At the BEEF-vdW level, LaNi4Al2 (I4/mmm) shows a cell volume (Z = 2) of 209.3 Å³. According to BLYP, fluorite-type tin(IV) oxide has a cell volume V (12 atoms) of 145.2 Å³. At the r2SCAN meta-GGA level, Y2ZrRh3 intermetallic (P-3m1) shows a unit cell volume of 115.1 Å³ and a number of formula units Z of 1. According to SOGGA, CrNi5 (Cmmm) has a volume of the conventional unit cell (12 atoms) of 124.6 Å³. At the r2SCAN meta-GGA level, the magnesium nickel oxide Mg4NiO5 (I4/m) shows a cell volume (20 atoms) of 184.6 Å³ and a volume per atom of 9.230 Å³. According to MACE-MPA-0 (machine-learned potential), NbWCo6 intermetallic (P-6m2) has a unit cell volume (8 atoms) of 95.32 Å³ and a volume per atom of 11.91 Å³. At the PET-MAD-S 1.6 (machine-learned potential) level, orthorhombic barium difluoride (Pnma) shows a volume of the conventional unit cell of 215.0 Å³ and a number of formula units Z of 4. At the MS2 level, magnesite (magnesium carbonate) (R-3c) shows a cell volume (hexagonal axes) of 277.5 Å³, a number of formula units Z of 6 and a volume per atom of 9.250 Å³. At the DFT-LDA level, ScPd5I2 (I4/mmm) shows a conventional cell volume of 313.8 Å³ and a number of atoms in the cell of 16. According to r2SCAN meta-GGA, the strontium bismuth tin oxide SrBi2SnO6 (R3) has a volume of the unit cell (hexagonal axes) of 469.3 Å³ and a number of atoms in the cell of 30. According to rigid-ion Morse (force field), zirconium(IV) silicate (Pmc2_1) has a unit cell volume of 210.2 Å³ and a number of atoms in the cell of 12. At the GFN1-xTB (tight binding) level, Ge1 Si9 (R3m) shows a unit cell volume (hexagonal axes) of 665.5 Å³ and a number of formula units Z of 3. According to r²SCAN+rVV10, ReSSe (P-6m2) has a unit cell volume of 116.3 Å³ and a number of formula units Z of 2. At the r2SCAN meta-GGA level, ThCo4Ni4BeSi4 (I4/mcm) shows a volume of the conventional unit cell of 665.8 Å³ and a number of formula units Z of 4. At the vdW-DF3-opt2 level, B1 silver monofluoride shows a unit cell volume of 120.3 Å³ and a number of atoms in the cell of 8. At the GGA-PBEsol level, Na1 P1 Te2 Zr2 (R-3m) shows a unit cell volume (hexagonal axes) of 423.9 Å³ and a number of atoms in the cell of 18. At the r²SCANh level, anti-La2O3-type Mg3Sb2 shows a cell volume V of 130.5 Å³ and a number of formula units Z of 1. At the GGA-PBE level, In2CoSn intermetallic (P3m1) shows a unit-cell volume (4 atoms) of 89.27 Å³. At the GGA-PBE level, the tantalum niobium sulfide Ta3NbS10 (P4mm) shows a unit cell volume of 481.8 Å³ and a number of atoms in the cell of 14. According to BEEF-vdW, MgAgZn2 intermetallic (Cmmm) has a volume of the conventional unit cell of 141.2 Å³ and a number of formula units Z of 2. At the r²SCAN+D3(BJ) level, N2 O1 Te3 (Cc) shows a volume of the unit cell (Z = 4) of 480.9 Å³. At the MACE-MPA-0 (machine-learned potential) level, BiScO3 (R3c) shows a unit cell volume (hexagonal axes, 30 atoms) of 427.5 Å³ and a volume per atom of 14.25 Å³. According to r2SCAN meta-GGA, the chromium titanium tantalum oxide CrTiTaO6 (Cm) has a unit cell volume (Z = 4) of 386.6 Å³. At the DFT-LDA level, C1 Si3 Sn2 (P3m1) shows a cell volume (6 atoms) of 124.6 Å³. According to r2SCAN meta-GGA, Ti12NbSn3 intermetallic (Pmmm) has a unit-cell volume of 287.5 Å³ and a number of atoms in the cell of 16. At the WC level, BaS3 (P-421m) shows a conventional cell volume (8 atoms) of 191.4 Å³ and a volume per atom of 23.93 Å³. According to r2SCAN meta-GGA, L11 PtAg (R-3m) has a unit cell volume (hexagonal axes, Z = 3) of 96.12 Å³. At the GGA-PBEsol level, the rhodium bismuth sulfide RhBiS (P2_13) (remark: doubtful: two programs disagree under PBEsol) shows a unit cell volume (12 atoms) of 229.1 Å³. According to GGA-PBEsol, LiV2Co2Pd7 intermetallic (P4/mmm) has a unit-cell volume of 159.0 Å³ and a number of atoms in the cell of 12. At the r2SCAN meta-GGA level, NaCm(SeO4)2 (P-1) shows a unit cell volume of 334.1 Å³ and a number of atoms in the cell of 24. At the r2SCAN meta-GGA level, scandium disilicide (Fm-3m) shows a unit-cell volume (Z = 4) of 241.2 Å³. According to PET-OMat-S (machine-learned potential), ScZrIrCo (F-43m) has a conventional cell volume of 269.4 Å³ and a number of atoms in the cell of 16.